Ca3ZnN in Pm-3m by r2SCAN -> first-order pressure coefficient of the electronic gap -11.4 meV/GPa, calculated derivative of the band gap with respect to ln V 0.58 eV, calculated volume deformation potential of the minimum direct band gap -0.01 eV, log-log slope of magnetic moment versus volume -0.12, bulk modulus −V(∂P/∂V) 51.3 GPa